DFT results

Formula	Symmetry	Case	Method	Remark	Result
MgZn7Se8	F-43m	neutral Se vacancy, site 16e at 0.13 0.13 0.13, Se-rich	r²SCAN	-	formation energy before relaxation 4.55 eV; change in total magnetic moment 0.0 Bohr magnetons
two-layer pseudowollastonite (monocalcium silicate)	C2/c	neutral Ca-site vacancy (VCa), site 4c at 0.25 0.25 0, Ca-rich	r²SCAN	-	formation energy before relaxation 12.33 eV; change in total magnetic moment 2 Bohr magnetons
Pt₃In₇	Im3̄m	neutral In-site vacancy (VIn), site 16f at 0.16 0.16 0.16, In-rich	r²SCAN	-	formation energy before relaxation 2.23 eV; change in total magnetic moment 0.0 Bohr magnetons
SrPdSi₃	I4mm	neutral Pd-site vacancy (VPd), Pd-rich	r²SCAN	-	formation energy before relaxation 3.13 eV
sulvanite Cu3NbSe4	P-43m	neutral Nb vacancy, Nb-rich	r²SCAN	-	formation energy before relaxation 6.18 eV; change in total magnetic moment 1 Bohr magnetons
Cs₅Sr	Cmmm	neutral Sr-site vacancy (VSr), Sr-rich	r²SCAN	-	formation energy before relaxation -0.19 eV
Ti5Se4	I4/m	neutral Se vacancy, Se-rich	r²SCAN	-	formation energy before relaxation 4.36 eV; change in total magnetic moment 0.1 Bohr magnetons
Sc₂Se₃ (scandium sesquiselenide)	Fddd	neutral Sc-site vacancy (VSc), site 16g at 0.12 0.12 0.04, Sc-rich	r²SCAN	-	formation energy before relaxation 7.95 eV
Ca₆SnO₈	Fm3̄m	neutral O-site vacancy (VO), site 24e at 0.22 0 0, O-rich	r²SCAN	-	formation energy before relaxation 5.89 eV; change in total magnetic moment 0.0 Bohr magnetons
AsSe₂	C2	neutral As-site vacancy (VAs), site 4c at 0.13 0 0.44, As-rich	r²SCAN+rVV10	ends as Se on As's site beside a vacancy of Se	formation energy before relaxation 2.95 eV
In3GaO6	Ia-3	neutral Ga vacancy, Ga-rich	r²SCAN	-	formation energy before relaxation 11.35 eV; change in total magnetic moment 1 Bohr magnetons
Al7BN8	Cm	neutral N vacancy, site 4b at 0.07 0.27 0.52, N-rich	r²SCAN	-	formation energy before relaxation 5.89 eV; change in total magnetic moment 1 Bohr magnetons
paraelectric strontium bismuth tantalum oxide	I4/mmm	neutral O-site vacancy (VO), site 4d at 0 0.5 0.25, O-rich	r²SCAN	-	formation energy before relaxation 4.39 eV; change in total magnetic moment 0.0 Bohr magnetons
Ta₂Cr₂C₃	C2/m	neutral Cr-site vacancy (VCr), Cr-rich	r²SCAN	-	formation energy before relaxation 3.06 eV; change in total magnetic moment 1 Bohr magnetons
D03 Fe₃Co	-	neutral Fe-site vacancy (VFe), site 4a at 0 0 0, Fe-rich	r²SCAN	-	formation energy before relaxation 2.05 eV; change in total magnetic moment -1.7 Bohr magnetons
Ag₂InBSe₄	I4̄	neutral Se-site vacancy (VSe), Se-rich	r²SCAN	-	formation energy before relaxation 3.69 eV; change in total magnetic moment 0.0 Bohr magnetons